Computed values

CaMgSe2 (space group R-3m), F on Se's site | r2SCAN with HSE06 band edges | emission width at 300 K (hole capture at charge 0): 0.52 eV
Zr3Sr2O8 (space group C2/m), Ni substitutional on Zr, 4h site at (0, 0.26, 0.5) | r2SCAN with HSE06 band edges (remark: further charges may be stable) | emission width at 300 K (electron capture at charge -1): 0.75 eV